Computed values

Formula	Symmetry	Theory	Volume [Å³/atom]
In5Cs9As8	Ccce, No. 68	r2SCAN+rVV10	36.5
Ga7P3As4	R3m, No. 160	DFT-PBEsol	21.5